cubic Sc₂Fe₂₁B₆ (#225) by DFT (PBE) => volume of the conventional unit cell 1232 Å³, number of atoms in the cell 116
monoclinic PdNb₂S₆ (#12) by rev-vdW-DF2 => unit cell volume (18 atoms) 344.3 Å³
tetragonal Cu₃VO₄ (#121) by PET-OMAD-S (machine-learned potential) => unit cell volume 180.1 Å³, number of atoms in the cell 16
LiCu2BiS4 (I-42m) by DFT (r2SCAN) => conventional cell volume 334.4 Å³, number of atoms in the cell 16
hexagonal AlWN₂ (#194) by DFT (PBEsol) => unit cell volume 74.30 Å³, number of formula units Z 2
Al2B2N3As (Cm) by PET-OMAD-S (machine-learned potential) => unit cell volume 193.5 Å³, number of formula units Z 2
LiMn4O8 (Cm) by r2SCAN+U => unit cell volume 273.5 Å³, number of formula units Z 2
monoclinic InGa₂AlO₆ (#15) by hybrid DFT (HSE06) => conventional cell volume 440.4 Å³, number of formula units Z 4
hexagonal AlBP₂ (#187) by PBEsol+D3(BJ) => volume of the unit cell 226.5 Å³, number of formula units Z 4
orthorhombic CaIrIn₄ (#51) by DFT (r2SCAN) => volume of the conventional unit cell 278.0 Å³, number of atoms in the cell 12, volume per atom 23.17 Å³
PtCd2Ag2 (Cm) by r2SCAN+D3(BJ) => cell volume V (Z = 2) 173.5 Å³
monoclinic La₂Pd₃Al₉ (#15) by DFT (r2SCAN) => volume of the conventional unit cell 1007 Å³, number of atoms in the cell 56, volume per atom 17.98 Å³
hexagonal CaSeO₄ (#180) by DFT (LDA) => unit cell volume (Z = 3) 284.2 Å³
monoclinic C₁₀H₄As₂S₂ (#14) by HSE06+D3(BJ) => volume of the conventional unit cell (Z = 2) 435.7 Å³
ScBa2NbO6 (P4/mmm) by DFT (PBE) => volume of the unit cell 143.1 Å³, number of formula units Z 1
monoclinic Au₄Ag₂CdSn₂ (#8) by DFT (PBEsol) => unit cell volume 344.5 Å³, number of atoms in the cell 18, volume per atom 19.14 Å³
cubic LaTiO₃ by DFT (r2SCAN) => cell volume V (5 atoms) 60.97 Å³
rhombohedral Mg₃Zn₂Se₅ (#166) by DFT (r2SCAN) => conventional cell volume (hexagonal axes) 594.8 Å³, number of formula units Z 3
cubic Al₂VAsO₈ (#216) by DFT (r2SCAN) => unit cell volume (Z = 4) 512.1 Å³
Fe7CrMo12O48 (R3) by r2SCAN+U => unit cell volume (hexagonal axes) 3480 Å³, number of formula units Z 3
rhombohedral EuTiCr₃As₅ (#166) by DFT (r2SCAN) => unit-cell volume (hexagonal axes, Z = 12) 2242 Å³
AlB2NSb2 (P3m1) by DFT (LDA) => unit cell volume 92.22 Å³, number of formula units Z 1, volume per atom 15.37 Å³
cubic perovskite CsCaCl₃ (#221) by PBE0 => volume of the conventional unit cell 160.9 Å³, number of atoms in the cell 5
monoclinic In₄AlP₂As₃ (#8) by PET-OMAD-S (machine-learned potential) => cell volume 518.0 Å³, number of atoms in the cell 20